## MoF₃ (P6₃22, #182), temperature: 300
Boltzmann equation in r2SCAN+U results
remark: without scattering by spins
mean lattice thermal conductivity at 300 K by the Boltzmann equation in r2SCAN+U: 7.75 W/(m K)
lattice thermal conductivity in r2SCAN+U at 300 K in the worst direction: 5.72 W/(m K)
ratio of the lattice thermal conductivity in r2SCAN+U at 300 K in the best direction to that in the worst: 2.1